DFT results

rhombohedral NbAlCr$_2$Te$_6$ in #146 | DFT-PBEsol (remark: another spin order may be lower) | magnetic moment 4.22 μB/formula unit
tetragonal Al$_8$Pd$_4$Ca in #139 | r²SCAN+rVV10 | magnetic moment 0.00 μB/formula unit
tetragonal RhMn$_5$ in #123 | optB86b-vdW (remark: another spin order may be lower) | magnetic moment 18.39 μB/formula unit
AlHTe in I212121 | r²SCAN+rVV10 | magnetic moment 0.00 μB/formula unit
rhombohedral IrNi$_2$TlO$_6$ in #146 | r²SCAN+U | magnetic moment 2.0 μB/formula unit
tetragonal CdHgPb$_2$F$_8$ in #123 | DFT-r2SCAN | magnetic moment 0.00 μB/formula unit
cubic BiPdEr in #216 | DFT-r2SCAN (remark: other calculations of this phase find no net moment) | magnetic moment 2.89 μB/formula unit
tetragonal nickel(IV) oxide in #136 | r²SCAN+rVV10 | magnetic moment 0.47 μB/formula unit